Calculated properties

## Mn₅B₃ (No. 140)
r2SCAN meta-GGA results
compliances at 0 K (S11 + S12): 2.67 1/TPa
compliances at 0 K (S13): -0.98 1/TPa
compliances at 0 K (S33): 4.12 1/TPa

## In₂GeSe (No. 122)
r²SCAN+rVV10 results
compliances at 0 K (S11 + S12): 15.8 1/TPa
compliances at 0 K (S13): -8.88 1/TPa
compliances at 0 K (S33): 24.0 1/TPa

## SrAlSi (P-6m2)
r2SCAN meta-GGA results
compliances at 0 K (S11 + S12): 5.82 1/TPa
compliances at 0 K (S13): -1.62 1/TPa
compliances at 0 K (S33): 14.3 1/TPa

## eta-AuSn₄ (No. 68)
r2SCAN meta-GGA results
compliances at 0 K (S11): 15.9 1/TPa
compliances at 0 K (S22): 19.8 1/TPa
compliances at 0 K (S33): 14.3 1/TPa
compliances at 0 K (S12): -7.41 1/TPa
compliances at 0 K (S13): -3.22 1/TPa
compliances at 0 K (S23): -5.99 1/TPa

## LaZnSn (P63/mmc)
r2SCAN meta-GGA results
compliances at 0 K (S11 + S12): 8.33 1/TPa
compliances at 0 K (S13): -4.43 1/TPa
compliances at 0 K (S33): 17.4 1/TPa

## CrB-type TaB
r2SCAN meta-GGA results
compliances at 0 K (S11): 2.23 1/TPa
compliances at 0 K (S22): 1.91 1/TPa
compliances at 0 K (S33): 2.04 1/TPa
compliances at 0 K (S12): -0.44 1/TPa
compliances at 0 K (S13): -0.62 1/TPa
compliances at 0 K (S23): -0.33 1/TPa

## ZrGe (Pnma)
r2SCAN meta-GGA results
compliances at 0 K (S11): 6.63 1/TPa
compliances at 0 K (S22): 6.84 1/TPa
compliances at 0 K (S33): 4.41 1/TPa
compliances at 0 K (S12): -2.99 1/TPa
compliances at 0 K (S13): -0.97 1/TPa
compliances at 0 K (S23): -1.10 1/TPa